InZnAgTe3 (Cm), (010)-oriented surface | the study of adsorption in HSE06+D4 (starting from r2SCAN+rVV10's structures) | E_ads of CO (HSE06+D4): -0.35 eV
Ag2MnC2O6 (R-3), (0001)-oriented surface, slab: large | the study of adsorption in HSE06+D4 (starting from r2SCAN's structures) | E_ads of CO (HSE06+D4): -0.63 eV